DFT results

PET-OMat-S (machine-learned potential) gives La2 N1 P1 (P4/mmm, tetragonal) a cell volume V (Z = 1) of 94.22 Å³ and a volume per atom of 23.56 Å³.
HISS gives ordered CdS<sub>0.75</sub>Te<sub>0.25</sub> (Pmn2<sub>1</sub>, orthorhombic) a volume of the unit cell (16 atoms) of 435.6 Å³.
r2SCAN+SOC predicts that Al1 H3 Na3 Sb3 Sc2 (R3, rhombohedral) has a volume of the unit cell (hexagonal axes) of 805.6 Å³ and a number of formula units Z of 3.
r²SCAN predicts that Mg5S4Se (I-4m2) has a unit cell volume (20 atoms) of 465.2 Å³.
rev-vdW-DF2 predicts that P (phosphorus) (Pa-3, cubic) has a unit cell volume (8 atoms) of 265.9 Å³.
r2SCAN+D3(BJ) gives Pt1 S2 Se2 Zr1 (P3m1, trigonal) a conventional cell volume of 132.1 Å³ and a number of formula units Z of 1.
r²SCAN predicts that Ba1 O7 W2 (P-1, triclinic) has a unit-cell volume of 1216 Å³ and a number of formula units Z of 8.
r²SCAN predicts that Co1 Fe2 O8 V3 (R-3m, rhombohedral) has a conventional cell volume (hexagonal axes, Z = 3) of 438.5 Å³ and a volume per atom of 10.44 Å³.